Formula, Symmetry, Functional, Frequency of the strongest IR mode [cm⁻¹], Intensity of the strongest infrared line [km/mol], Total infrared absorption intensity [km/mol], Highest polar LO phonon frequency [cm⁻¹]
Ca2Ti7O16 (calcium titanium oxide), #148, DFT (r2SCAN), 315, 5263, 41803, 779
BiMg2O2(PO4), #63, DFT (r2SCAN), 322, 1020, 6626, 1158
Cs2UO2Br4 (cesium uranyl bromide), #14, r2SCAN+rVV10 and r2SCAN, 916, 514, 1305, 933
Dy2O2Te (dysprosium oxytelluride), #139, DFT (r2SCAN), 371, 2537, 3958, 559